1. orthorhombic MgCu₅Ga₇ (#44): r2SCAN mean formation energy of a set of vacancies 0.07 eV
2. rhombohedral Zr₃TaRu₄ (#166): r2SCAN ε′(633 nm) 7.3, absorptive part ε_2 of the complex permittivity for 633 nm light 23
3. monoclinic iodine monobromide (#14): rVV10 minimum first-shell distance around I 2.622 angstrom, longest center-to-vertex distance in the I coordination polyhedron 3.025 angstrom
4. orthorhombic Al₅P₃Sb₂ (#44): HISS theoretical bandgap energy 1.15 eV
5. monoclinic CsRbVS₃ (#12): r2SCAN+rVV10 Cs 5p electron count per atom (filled states) 6.0, band center ε_5p − E_VBM of occupied Cs states -8.66 eV, Rb 4p electron count per atom (filled states) 6.0, band center ε_4p − E_VBM of occupied Rb states -11.13 eV, V 3d electron count per atom (filled states) 3.8, band center ε_3d − E_VBM of occupied V states -2.68 eV
6. orthorhombic IrPt₂Zn₈ (#71): r2SCAN total DOS at the Fermi energy calculated with SOC 0.31 per eV per atom, E_coh with spin-orbit coupling 2.96 eV atom⁻¹
7. monoclinic Cs₃RbCu₂P₂ (#6), biaxial ε_∥ = -3.6%, (100) plane: r2SCAN theoretical smallest direct gap 1.161 eV
8. rhombohedral Bi₆TeO₁₂ (#148), Te_Bi: r2SCAN+rVV10 with HSE06 band edges (−1/+1) thermodynamic transition level above the valence band edge 2.16 eV, (−1/+1) thermodynamic transition level below the conduction band edge 1.37 eV
9. monoclinic C₁₂H₁₂N₄O₈P₂Zn₂ (#14): r2SCAN+rVV10 ⟨V_Bader⟩(Zn) 10.8 Å^3, ⟨V_Bader⟩(C) 9.8 Å^3, ⟨V_Bader⟩(P) 2.9 Å^3, ⟨V_Bader⟩(O) 16.8 Å^3, ⟨V_Bader⟩(N) 12.1 Å^3, ⟨V_Bader⟩(H) 4.8 Å^3
10. tetragonal Zn₂SeS (#115), Se_Zn: r2SCAN with HSE06 band edges (−2/−1) thermodynamic transition level above the valence band edge 2.02 eV, (−2/−1) thermodynamic transition level below the conduction band edge 0.73 eV
11. tetragonal MnSnGeO₆ (#102): r2SCAN+U and HSE06 stiffness matrix element C11 299 GPa, stiffness matrix element C12 199 GPa, stiffness matrix element C13 154 GPa, stiffness matrix element C33 502 GPa, stiffness matrix element C44 129 GPa, stiffness matrix element C66 229 GPa
12. monoclinic Ba₃Mn₃O₇ (#9): HSE06 theoretical minimum vertical gap between the valence and conduction bands 2.71 eV, theoretical density 5.66 g/cc, energy relative to the most stable decomposition products 42 meV per atom
13. Sc8GaS4 (I4/m): r2SCAN g(E_F) 0.46 per eV per atom
14. La2Pd6As (R-3m): r2SCAN (ρλ)_max (worst transport axis) 19.5 ×10⁻¹⁶ Ω m²
15. tetragonal SrAg₂As₂ (#139): r2SCAN ε″ (interband, 0.5 eV) 20, ε″ (interband, 0.75 eV) 14, ε″ (interband, 1 eV) 13, ε″ (interband, 1.25 eV) 14, ε″ (interband, 1.5 eV) 15, ε″ (interband, 2 eV) 12
16. Pd2InGa5 (Immm): r2SCAN average volume per atom 17.4 Å3/atom
17. CrB-type HfAl (0 0 1), outermost layer HfAl, subsurface HfAl: r2SCAN surface energy σ 1.92 J/m²
18. orthorhombic Hf₄TiMo (#38), at 4 GPa: optB88-vdW DOS near E_F (about ±0.2 eV) 1.198 states/eV per atom
19. InGa3N2As2 (R3m): PBEsol formation energy from the elements 0.05 eV atom⁻¹
20. rhombohedral triiron aluminide (#166): r2SCAN shortest Fe–Al bond length 2.52 angstrom, closest Fe–Fe contact distance 2.52 angstrom
21. monoclinic Ba₂Sr₃Au₂ (#12): r2SCAN (ρλ)_max (worst transport axis) 38.0 ×10⁻¹⁶ Ω m², current spin polarisation P 6 %
22. monoclinic LiCaAlN₂ (#14): r2SCAN magnitude of C_Q(Ca) 3.05 MHz, highest nuclear quadrupole resonance frequency of calcium 0.641 MHz, V_zz at the Al nucleus -1.03 ×10²¹ V/m², Al-site field-gradient asymmetry parameter 0.55, magnitude of C_Q(Al) 3.63 MHz, highest nuclear quadrupole resonance frequency of aluminum 1.04 MHz
23. Y3Os4Ge13 (Pm-3n): r2SCAN elastic shear modulus 72.9 GPa, Young's modulus (Y) 184 GPa, transverse contraction ratio 0.26, theoretical density 8.90 g/cc, modulus of hydrostatic compression 128 GPa, elastic anisotropy index Aᵁ 0.05
24. rhombohedral CaRh₂RuO₆ (#146): r2SCAN μ_0M_s 0.21 T